Task: estimate the SevenNet-l3i5 (machine-learned potential) result for hexagonal close-packed lutecium.
Answer: conventional cell volume (2 atoms) 59.08 Å³

Task: estimate the rVV10 result for monoclinic TaNb2S6H3 [Cm].
Answer: cell volume 371.4 Å³, number of atoms in the cell 24 and volume per atom 15.48 Å³